Calculated properties

r2SCAN+SOC run on tetragonal magnesium mercury cadmium selenide Mg₂HgCdSe₄ (space group I-42m), hole-type charge carriers finished: highest power factor normalised by the relaxation time at 300 K with a Seebeck coefficient of magnitude no less than 100 microvolts per K = 8.6 ×10¹⁰ W/(m K² s)
r2SCAN+SOC run on triclinic P1 Sc1 Se4 (space group P-1), hole-type charge carriers (remark: The undoped crystal's own electrons and holes change the coefficient by 10 μV/K or more up to 10¹⁸ per cm³ at 900 K, and the second set's often at heavier doping and lower temperature too. Those values hang on the gap, and on giving electrons and holes the same relaxation time. r2SCAN usually makes a gap too narrow. HSE06 gives these bands a gap of 1.72 eV) finished: maximum PF/τ at 300 K = 11 ×10¹⁰ W/(m K² s), maximum PF/τ at 600 K = 20 ×10¹⁰ W/(m K² s), maximum PF/τ at 900 K = 26 ×10¹⁰ W/(m K² s)
r2SCAN+SOC run on tetragonal magnesium indium tin arsenide MgIn₂SnAs₄ (space group I-42m), hole-type charge carriers (remark: The undoped crystal's own electrons and holes change the coefficient by 10 μV/K or more up to 10¹⁸ per cm³ at 600 K and up to 10¹⁹ at 900 K, and the second set's often at heavier doping and lower temperature too. Those values hang on the gap, and on giving electrons and holes the same relaxation time. r2SCAN usually makes a gap too narrow. HSE06 gives these bands a gap of 0.85 eV) finished: highest power factor normalised by the relaxation time at 300 K with a Seebeck coefficient of magnitude no less than 100 microvolts per K = 6.9 ×10¹⁰ W/(m K² s), highest power factor normalised by the relaxation time at 600 K with a Seebeck coefficient of magnitude no less than 100 microvolts per K = 30 ×10¹⁰ W/(m K² s)
r2SCAN+SOC run on hexagonal tungsten bronze-type AlF₃, negative charge carriers (e⁻) finished: maximum PF/τ at 300 K = 3.2 ×10¹⁰ W/(m K² s), maximum PF/τ at 600 K = 9.0 ×10¹⁰ W/(m K² s), maximum PF/τ at 900 K = 16 ×10¹⁰ W/(m K² s)